Simulation summary

According to PBE, BaGeSi (No. 160) has a unit cell volume (hexagonal axes) of 259.6 Å³ and a number of formula units Z of 3.